Computed values

Formula  Symmetry  Method  Plasma frequency [eV]  Square root of the mean-square Fermi velocity [×10⁵ m/s]  Resistivity–mean free path product (ρλ) [×10⁻¹⁶ Ω m²]  ωp,min [eV]  max. plasma freq. [eV]  Product of bulk resistivity and mean free path (ρ0λ) along the optimal axis [×10⁻¹⁶ Ω m²]
La6IrIn2  P-62m  r²SCAN  1.94  2.02  29.9  1.56  2.53  18.5
Sc2SiP  Cmcm  r²SCAN  3.04  4.67  25.8  2.42  3.84  15.5
Ba4Sn5Ge2  P2/m  r²SCAN  2.53  3.93  33.3  2.38  2.76  30.4
BaAuSb3  P21/m  r2SCAN+rVV10  4.46  8.31  21.7  1.50  6.48  10.6
ordered ZrAs0.2P0.8  Immm  r²SCAN  5.77  7.17  11.2  5.18  6.38  9.39
Sc5CuIn3  P6_3/mcm  r²SCAN  2.11  2.25  27.4  1.56  2.92  15.5
Ba6As2PO  P2_1/c  r2SCAN+rVV10  0.75  1.55  149  0.58  0.92  101
Hf4AuSi4  C2/m  r²SCAN  3.19  4.29  22.8  3.03  3.40  20.9